AlSi$_{6}$C$_{7}$H [P$\bar{3}$m1] by r2SCAN+rVV10 → cell volume V (30 atoms) 308.7 Å³
BHS [P2$_{1}$3] by DFT (PBE) → cell volume V (12 atoms) 133.4 Å³
VNbCN [C2/m] by PET-MAD-S 1.6 (machine-learned potential) → cell volume V 161.5 Å³, number of atoms in the cell 16
AuYTe$_{2}$ [R3m] by r2SCAN+D3(BJ) → cell volume V (hexagonal axes, 12 atoms) 405.9 Å³
Rb$_{2}$Na$_{2}$HfTe$_{4}$ [C222] by DFT (r2SCAN) → cell volume V (Z = 2) 769.5 Å³
Ba$_{2}$Ni$_{2}$Sn [C2/c] by SevenNet-0 (machine-learned potential) → cell volume V 533.5 Å³, number of formula units Z 4
C$_{4}$H$_{8}$N$_{10}$S$_{8}$ [P$\bar{1}$] by r2SCAN+D3(BJ) → cell volume V 404.8 Å³, number of atoms in the cell 30, volume per atom 13.49 Å³
AgBi3O4Br2 [Amm2] by DFT (PBEsol) → cell volume V 377.2 Å³, number of atoms in the cell 20
CsCl-type LaZn by PET-OMAD-S (machine-learned potential) → cell volume V 49.72 Å³, number of atoms in the cell 2, volume per atom 24.86 Å³
LiInF4 [Cmmm] by PET-MAD-S 1.6 (machine-learned potential) → cell volume V (12 atoms) 144.9 Å³, volume per atom 12.07 Å³
Ni4Zn [R-3m] by DFT (r2SCAN) → cell volume V (hexagonal axes) 164.3 Å³, number of formula units Z 3
CaAl2 [I4/mmm] by LAK → cell volume V (6 atoms) 131.1 Å³